First-principles data

| Formula | Symmetry | Functional | Result |
|---|---|---|---|
| rutile stannic oxide | - | DFT (PBEsol) | unit cell volume 72.70 Å³; number of formula units Z 2; volume per atom 12.12 Å³ |
| MoTa | Pmmm | r2SCAN meta-GGA | cell volume 133.4 Å³; number of atoms in the cell 8 |
| CoW₃B₃ | Cmcm | r2SCAN meta-GGA | unit cell volume (28 atoms) 285.9 Å³; volume per atom 10.21 Å³ |
| K3NaMo2O8 | P-3m1 | DFT (PBEsol) | unit cell volume 237.8 Å³; number of formula units Z 1 |
| GaMo₂Ta | P4/mmm | WC | volume of the conventional unit cell 63.10 Å³; number of formula units Z 1 |
| Ni₄Zr₃ | I4/mmm | DFT (PBEsol) | cell volume (14 atoms) 211.6 Å³; volume per atom 15.11 Å³ |
| InCdZnNaS₄ | Cm | vdW-DF-cx | unit cell volume 385.9 Å³; number of formula units Z 2 |
| NbU₂ | P6/mmm | LAK | unit cell volume (Z = 1) 60.19 Å³ |
| PtMo₂Ti₃ | Cmmm | MACE-MPA-0 (machine-learned potential) | volume of the unit cell (24 atoms) 375.9 Å³; volume per atom 15.66 Å³ |
| SnBe₃Cu₄ | P4/nmm | r2SCAN+rVV10 | unit cell volume (Z = 2) 193.3 Å³; volume per atom 12.08 Å³ |
| Ba3Sr3Pb2SbGe3 | C2 | HSE06 hybrid DFT | conventional cell volume (24 atoms) 836.6 Å³; volume per atom 34.86 Å³ |
| ordered GaTe₀.₅Se₀.₅ | P3̄m1 | DFT-LDA | volume of the conventional unit cell 419.0 Å³; number of atoms in the cell 16 |